DFT results

RuVO<sub>4</sub> (P-42<sub>1</sub>m, no. 113) by r2SCANh => unit cell volume (12 atoms) 121.2 Å³, volume per atom 10.10 Å³